Simulation summary

[r2SCAN] YNiSi3 (space group I4mm): volume of the unit cell (Z = 2) = 156.9 Å³
[r2SCAN] CoGa3 (space group P4_2/mnm): volume of the unit cell (16 atoms) = 244.5 Å³
[HSE06] BaSbO3 (space group C2/m): volume of the unit cell (Z = 4) = 303.1 Å³, volume per atom = 15.15 Å³
[r2SCAN] TaRhIrAl (space group I-4m2): volume of the unit cell = 118.8 Å³, number of formula units Z = 2, volume per atom = 14.85 Å³
[PBEsol] Zr5CN4 (space group R-3m): volume of the unit cell (hexagonal axes, Z = 3) = 359.4 Å³
[HSE06] BiOF (space group I4/m): volume of the unit cell (Z = 8) = 530.6 Å³
[BEEF-vdW] LaSc5N6 (space group P-3m1): volume of the unit cell (12 atoms) = 151.2 Å³
[r2SCAN+rVV10] CuBe3S4 (space group R3m): volume of the unit cell (hexagonal axes) = 359.5 Å³, number of atoms in the cell = 24
[PET-OMAD-S (machine-learned potential)] Li3Sr3P2Sb (space group P-62m): volume of the unit cell = 208.1 Å³, number of atoms in the cell = 9
[r2SCAN] half-Heusler TiCoSb: volume of the unit cell = 200.5 Å³, number of formula units Z = 4, volume per atom = 16.71 Å³
[PBEsol] CsYTe3O8 (space group R-3): volume of the unit cell (hexagonal axes, Z = 6) = 1333 Å³
[r2SCAN] Bi3AsSe3 (space group R3m): volume of the unit cell (hexagonal axes, 21 atoms) = 624.3 Å³